Crystal, Symmetry, Theory, Result
ScYTa2O8, C2, PBE, cell volume V (Z = 2) 285.8 Å³
intermetallic LiEu₂Ir, "Fm-3m, cubic", r2SCAN, cell volume (Z = 4) 365.9 Å³
indium gallium arsenide (In₅GaAs₆), "P-4m2, tetragonal", r2SCAN, unit-cell volume (12 atoms) 330.0 Å³
hcp Pt, P63/mmc, PBE, volume of the unit cell (2 atoms) 31.52 Å³
strontium copper oxide (SrCu₃O₄), "Cmmm, orthorhombic", r2SCAN+U, volume of the conventional unit cell 213.0 Å³; number of formula units Z 2
calcite-type VBO₃, -, r2SCAN+U+rVV10, unit cell volume (hexagonal axes) 267.9 Å³; number of formula units Z 6; volume per atom 8.930 Å³
hexagonal ZnSe, -, PET-OMat-S+D3(BJ) (machine-learned potential), cell volume V (Z = 2) 90.74 Å³
ordered Sn₀.₅Si₀.₅HfO₄, "Immm, orthorhombic", LDA, unit-cell volume (24 atoms) 262.4 Å³; volume per atom 10.93 Å³